formula, symmetry, functional, result
hexagonal La₂Ru₁₂P₇, P6̄, r2SCAN, formation energy relative to the convex hull 0.0 meV per atom; cohesive energy (E_coh) 5.89 eV/atom; D(E_F) 0.42 per eV per atom; bare electronic specific heat coefficient γ 21.0 mJ/(mol K²); ρ 9.24 g cm⁻³
monoclinic Pd₂Cu₃Zn₄, C2/m, r2SCAN, formation energy relative to the convex hull 26 meV per atom; cohesive energy (E_coh) 3.16 eV/atom; D(E_F) 0.25 per eV per atom; bare electronic specific heat coefficient γ 5.40 mJ/(mol K²); ρ 9.37 g cm⁻³
Zr2BeP, P21/m, r2SCAN, formation energy relative to the convex hull 0.0 meV per atom; cohesive energy (E_coh) 5.68 eV/atom; D(E_F) 0.47 per eV per atom; bare electronic specific heat coefficient γ 4.44 mJ/(mol K²); ρ 5.75 g cm⁻³
tetragonal Pt₅Zn₄Al, P4/mmm, r2SCAN, formation energy relative to the convex hull 8 meV per atom; cohesive energy (E_coh) 4.52 eV/atom; D(E_F) 0.21 per eV per atom; bare electronic specific heat coefficient γ 4.9 mJ/(mol K²); ρ 14.79 g cm⁻³; energy of formation including the spin-orbit interaction -0.696 eV/atom